DFT results

1. LaIrPtAl₅ (Imm2, orthorhombic): DFT (r2SCAN) Pt 5d orbital occupancy per atom 9.0, normalized first moment of the occupied Pt 5d projected density of states about EF -4.50 eV, Al 3p orbital occupancy per atom 2.1, normalized first moment of the occupied Al 3p projected density of states about EF -3.63 eV
2. BaPd3Cu2 (P6/mmm): DFT (r2SCAN) Ba 5p orbital occupancy per atom 6.0, normalized first moment of the occupied Ba 5p projected density of states about EF -13.03 eV, Pd 4d orbital occupancy per atom 9.5, normalized first moment of the occupied Pd 4d projected density of states about EF -2.42 eV, Cu 3d orbital occupancy per atom 9.8, normalized first moment of the occupied Cu 3d projected density of states about EF -2.16 eV
3. C₁₄H₉Cl₂N₃O₃S (P1̄, triclinic): r2SCAN+rVV10 N 2p orbital occupancy per atom 3.0, band center ε_2p − E_VBM of occupied N states -6.86 eV, S 3p orbital occupancy per atom 4.3, band center ε_3p − E_VBM of occupied S states -1.25 eV, Cl 3p orbital occupancy per atom 5.0, band center ε_3p − E_VBM of occupied Cl states -3.55 eV
4. Ca3AuZn3 (C2/m): DFT (r2SCAN) Au 5d orbital occupancy per atom 9.8, normalized first moment of the occupied Au 5d projected density of states about EF -4.89 eV, Zn 3d orbital occupancy per atom 10, normalized first moment of the occupied Zn 3d projected density of states about EF -7.41 eV
5. PuPd2GeSi (I4mm): DFT (r2SCAN) Ge 4s orbital occupancy per atom 1.2, normalized first moment of the occupied Ge 4s projected density of states about EF -9.14 eV, Ge 4p orbital occupancy per atom 2.8, normalized first moment of the occupied Ge 4p projected density of states about EF -3.25 eV, Si 3p orbital occupancy per atom 2.7, normalized first moment of the occupied Si 3p projected density of states about EF -3.49 eV
6. CrTaO₄ (P2₁/c, monoclinic): r2SCAN+U Cr 3d orbital occupancy per atom 4.0, band center ε_3d − E_VBM of occupied Cr states -2.40 eV, Ta 5d orbital occupancy per atom 2.3, band center ε_5d − E_VBM of occupied Ta states -5.09 eV, O 2p orbital occupancy per atom 4.9, band center ε_2p − E_VBM of occupied O states -3.70 eV
7. C19H17ClO (P21): r2SCAN+rVV10 Cl 3p orbital occupancy per atom 5.1, band center ε_3p − E_VBM of occupied Cl states -3.44 eV
8. C₁₀H₁₀Br₂Cl₄CuN₂ (C2/c, monoclinic): r2SCAN+rVV10 C 2p orbital occupancy per atom 2.8, band center ε_2p − E_VBM of occupied C states -5.39 eV, Br 4p orbital occupancy per atom 4.9, band center ε_4p − E_VBM of occupied Br states -2.58 eV, Cl 3p orbital occupancy per atom 5.6, band center ε_3p − E_VBM of occupied Cl states -1.52 eV
9. MgNi₂Ga₂ (P4/mbm, tetragonal): DFT (r2SCAN) Ni 3d orbital occupancy per atom 9.0, normalized first moment of the occupied Ni 3d projected density of states about EF -2.14 eV, Ga 4s orbital occupancy per atom 1.2, normalized first moment of the occupied Ga 4s projected density of states about EF -7.57 eV, Ga 4p orbital occupancy per atom 2.7, normalized first moment of the occupied Ga 4p projected density of states about EF -4.19 eV
10. Cs₂RbIrCl₆ (Fm3̄m, cubic): r2SCAN+rVV10 Cl 3p orbital occupancy per atom 5.6, band center ε_3p − E_VBM of occupied Cl states -2.85 eV
11. westerveldite (FeAs): DFT (r2SCAN) Fe 3d orbital occupancy per atom 6.9, normalized first moment of the occupied Fe 3d projected density of states about EF -2.35 eV, As 4s orbital occupancy per atom 1.7, normalized first moment of the occupied As 4s projected density of states about EF -11.89 eV, As 4p orbital occupancy per atom 3.7, normalized first moment of the occupied As 4p projected density of states about EF -4.35 eV
12. LaCo₂Sb₂ (P4/nmm, tetragonal): DFT (r2SCAN) Sb 5s orbital occupancy per atom 1.5, normalized first moment of the occupied Sb 5s projected density of states about EF -10.00 eV, Sb 5p orbital occupancy per atom 3.5, normalized first moment of the occupied Sb 5p projected density of states about EF -3.66 eV
13. BaCaSiO4 (P21/m): DFT (r2SCAN) Ba 5p orbital occupancy per atom 5.9, band center ε_5p − E_VBM of occupied Ba states -10.47 eV, Si 3p orbital occupancy per atom 0.9, band center ε_3p − E_VBM of occupied Si states -3.32 eV, O 2p orbital occupancy per atom 5.3, band center ε_2p − E_VBM of occupied O states -1.80 eV
14. Fe₃Al₂Si₄ (Cmcm, orthorhombic): DFT (r2SCAN) Fe 3d orbital occupancy per atom 7.2, normalized first moment of the occupied Fe 3d projected density of states about EF -2.24 eV, Al 3p orbital occupancy per atom 2.1, normalized first moment of the occupied Al 3p projected density of states about EF -5.17 eV, Si 3p orbital occupancy per atom 2.8, normalized first moment of the occupied Si 3p projected density of states about EF -5.03 eV
15. CsHo(SeO₄)₂ (P3̄, trigonal): DFT (r2SCAN) O 2p orbital occupancy per atom 4.9, band center ε_2p − E_VBM of occupied O states -1.82 eV
16. Ba₂CrTe₃ (Pnma, orthorhombic): r2SCAN+rVV10 Te 5p orbital occupancy per atom 5.2, normalized first moment of the occupied Te 5p projected density of states about EF -2.36 eV